TiP2 in P4/nmm by r²SCAN => Ti 3d projected DOS at the Fermi level (states/eV per Ti atom) 0.57, P 3p projected DOS at the Fermi level (states/eV per P atom) 0.23
Y6Ni2Ge in Immm by r²SCAN => Y 4d projected DOS at the Fermi level (states/eV per Y atom) 0.95, Ni 3d projected DOS at the Fermi level (states/eV per Ni atom) 0.54, Ge 4s projected DOS at the Fermi level (states/eV per Ge atom) 0.030, Ge 4p projected DOS at the Fermi level (states/eV per Ge atom) 0.28
Ni3PdO in Pm-3m by r²SCAN => Ni 3d projected DOS at the Fermi level (states/eV per Ni atom) 0.96, Pd 4d projected DOS at the Fermi level (states/eV per Pd atom) 0.32, O 2p projected DOS at the Fermi level (states/eV per O atom) 0.11
Co4NiPt in Pmmm by r²SCAN => Co 3d projected DOS at the Fermi level (states/eV per Co atom) 0.95, Ni 3d projected DOS at the Fermi level (states/eV per Ni atom) 0.87, Pt 5d projected DOS at the Fermi level (states/eV per Pt atom) 0.39
NdCu9Sn4 in I4/mcm by r²SCAN => Nd 5d projected DOS at the Fermi level (states/eV per Nd atom) 0.66, Cu 3d projected DOS at the Fermi level (states/eV per Cu atom) 0.063, Sn 5s projected DOS at the Fermi level (states/eV per Sn atom) 0.045, Sn 5p projected DOS at the Fermi level (states/eV per Sn atom) 0.26
ZrFe5Al7 in Imm2 by r²SCAN => Zr 4d projected DOS at the Fermi level (states/eV per Zr atom) 0.80, Fe 3d projected DOS at the Fermi level (states/eV per Fe atom) 0.60, Al 3p projected DOS at the Fermi level (states/eV per Al atom) 0.17
Zr5Zn in Cmmm by r²SCAN => Zr 4d projected DOS at the Fermi level (states/eV per Zr atom) 0.89, Zn 3d projected DOS at the Fermi level (states/eV per Zn atom) 0.011
KThCu2P2 in P-3m1 by r²SCAN => Th 6d projected DOS at the Fermi level (states/eV per Th atom) 0.98, Th 5f projected DOS at the Fermi level (states/eV per Th atom) 0.26, Cu 3d projected DOS at the Fermi level (states/eV per Cu atom) 0.080, P 3p projected DOS at the Fermi level (states/eV per P atom) 0.18
ZrPtGa2 in Cmcm by r²SCAN => Zr 4d projected DOS at the Fermi level (states/eV per Zr atom) 0.74, Pt 5d projected DOS at the Fermi level (states/eV per Pt atom) 0.21, Ga 4s projected DOS at the Fermi level (states/eV per Ga atom) 0.018, Ga 4p projected DOS at the Fermi level (states/eV per Ga atom) 0.13
TiZnAl in P-6m2 by r²SCAN => Ti 3d projected DOS at the Fermi level (states/eV per Ti atom) 0.95, Zn 3d projected DOS at the Fermi level (states/eV per Zn atom) 0.016, Al 3p projected DOS at the Fermi level (states/eV per Al atom) 0.097
MgPtCuGa in F-43m by r²SCAN => Pt 5d projected DOS at the Fermi level (states/eV per Pt atom) 0.24, Cu 3d projected DOS at the Fermi level (states/eV per Cu atom) 0.087, Ga 4s projected DOS at the Fermi level (states/eV per Ga atom) 0.086, Ga 4p projected DOS at the Fermi level (states/eV per Ga atom) 0.45
Y5NiCu4 in P4/mmm by r²SCAN => Y 4d projected DOS at the Fermi level (states/eV per Y atom) 0.73, Ni 3d projected DOS at the Fermi level (states/eV per Ni atom) 0.55, Cu 3d projected DOS at the Fermi level (states/eV per Cu atom) 0.10
ZrTaN in P4/nmm by r²SCAN => Zr 4d projected DOS at the Fermi level (states/eV per Zr atom) 0.55, Ta 5d projected DOS at the Fermi level (states/eV per Ta atom) 0.68, N 2p projected DOS at the Fermi level (states/eV per N atom) 0.11
Ni3S in C2 by r²SCAN => Ni 3d projected DOS at the Fermi level (states/eV per Ni atom) 0.87, S 3p projected DOS at the Fermi level (states/eV per S atom) 0.27
SrAgBi in P63/mmc by r2SCAN+rVV10 => Sr 4d projected DOS at the Fermi level (states/eV per Sr atom) 0.008, Ag 4d projected DOS at the Fermi level (states/eV per Ag atom) 0.002, Bi 6s projected DOS at the Fermi level (states/eV per Bi atom) 0.001, Bi 6p projected DOS at the Fermi level (states/eV per Bi atom) 0.013
Sc2TiZn in P4/mmm by r²SCAN => Sc 3d projected DOS at the Fermi level (states/eV per Sc atom) 0.61, Ti 3d projected DOS at the Fermi level (states/eV per Ti atom) 0.53, Zn 3d projected DOS at the Fermi level (states/eV per Zn atom) 0.010
2H-niobium disulfide by r2SCAN+rVV10 => Nb 4d projected DOS at the Fermi level (states/eV per Nb atom) 1.33, S 3p projected DOS at the Fermi level (states/eV per S atom) 0.24
La3ZnIn2 in P4/mmm by r²SCAN => La 5d projected DOS at the Fermi level (states/eV per La atom) 0.91, La 4f projected DOS at the Fermi level (states/eV per La atom) 0.087, Zn 3d projected DOS at the Fermi level (states/eV per Zn atom) 0.013, In 5s projected DOS at the Fermi level (states/eV per In atom) 0.033, In 5p projected DOS at the Fermi level (states/eV per In atom) 0.42
LaNiCu11 in C2/m by r²SCAN => La 5d projected DOS at the Fermi level (states/eV per La atom) 0.70, La 4f projected DOS at the Fermi level (states/eV per La atom) 0.074, Ni 3d projected DOS at the Fermi level (states/eV per Ni atom) 0.60, Cu 3d projected DOS at the Fermi level (states/eV per Cu atom) 0.092
La2Mg3Ga2 in C2/m by r²SCAN => La 5d projected DOS at the Fermi level (states/eV per La atom) 1.03, La 4f projected DOS at the Fermi level (states/eV per La atom) 0.074, Ga 4s projected DOS at the Fermi level (states/eV per Ga atom) 0.033, Ga 4p projected DOS at the Fermi level (states/eV per Ga atom) 0.33
HTeSe2 in C2/m by r2SCAN+rVV10 => H 1s projected DOS at the Fermi level (states/eV per H atom) 0.008, Te 5s projected DOS at the Fermi level (states/eV per Te atom) 0.026, Te 5p projected DOS at the Fermi level (states/eV per Te atom) 0.36, Se 4p projected DOS at the Fermi level (states/eV per Se atom) 0.18
CaNi3Ge2 in P63/mmc by r²SCAN => Ca 3d projected DOS at the Fermi level (states/eV per Ca atom) 0.27, Ni 3d projected DOS at the Fermi level (states/eV per Ni atom) 0.54, Ge 4s projected DOS at the Fermi level (states/eV per Ge atom) 0.037, Ge 4p projected DOS at the Fermi level (states/eV per Ge atom) 0.29
Y6Ru5Pd in Immm by r²SCAN => Y 4d projected DOS at the Fermi level (states/eV per Y atom) 0.38, Ru 4d projected DOS at the Fermi level (states/eV per Ru atom) 0.49, Pd 4d projected DOS at the Fermi level (states/eV per Pd atom) 0.15
HfTe in Pnma by r²SCAN => Hf 5d projected DOS at the Fermi level (states/eV per Hf atom) 0.55, Te 5s projected DOS at the Fermi level (states/eV per Te atom) 0.012, Te 5p projected DOS at the Fermi level (states/eV per Te atom) 0.045
Y6NiPd in Pmc21 by r²SCAN => Y 4d projected DOS at the Fermi level (states/eV per Y atom) 0.85, Ni 3d projected DOS at the Fermi level (states/eV per Ni atom) 0.25, Pd 4d projected DOS at the Fermi level (states/eV per Pd atom) 0.085
Ca3Ni7Al2 in R-3m by r²SCAN => Ca 3d projected DOS at the Fermi level (states/eV per Ca atom) 0.27, Ni 3d projected DOS at the Fermi level (states/eV per Ni atom) 0.67, Al 3p projected DOS at the Fermi level (states/eV per Al atom) 0.48
Cu15Si4-type Li15Ge4 by r²SCAN => Ge 4s projected DOS at the Fermi level (states/eV per Ge atom) 0.005, Ge 4p projected DOS at the Fermi level (states/eV per Ge atom) 1.36
IrPt2Zn6 in C2/m by r²SCAN => Ir 5d projected DOS at the Fermi level (states/eV per Ir atom) 0.40, Pt 5d projected DOS at the Fermi level (states/eV per Pt atom) 0.16, Zn 3d projected DOS at the Fermi level (states/eV per Zn atom) 0.008
MgPt5Ag2 in I4/mmm by r²SCAN => Pt 5d projected DOS at the Fermi level (states/eV per Pt atom) 1.10, Ag 4d projected DOS at the Fermi level (states/eV per Ag atom) 0.12
VNi2Pt2 in C2/m by r²SCAN => V 3d projected DOS at the Fermi level (states/eV per V atom) 1.05, Ni 3d projected DOS at the Fermi level (states/eV per Ni atom) 1.25, Pt 5d projected DOS at the Fermi level (states/eV per Pt atom) 0.57
La2Pd3Al4Si in P-4m2 by r²SCAN => La 5d projected DOS at the Fermi level (states/eV per La atom) 1.01, La 4f projected DOS at the Fermi level (states/eV per La atom) 0.086, Pd 4d projected DOS at the Fermi level (states/eV per Pd atom) 0.20, Al 3p projected DOS at the Fermi level (states/eV per Al atom) 0.59, Si 3p projected DOS at the Fermi level (states/eV per Si atom) 0.21
epsilon-ditungsten carbide by r²SCAN => W 5d projected DOS at the Fermi level (states/eV per W atom) 0.71, C 2p projected DOS at the Fermi level (states/eV per C atom) 0.13